DFT results

According to r2SCAN+rVV10, Sr2GaSnAs (P2_1/m, #11) has a formation energy of -0.9 eV atom⁻¹.

At the r2SCAN level, K2IrTa3O12 (R-3m, #166) shows a formation energy of -2.3 eV atom⁻¹.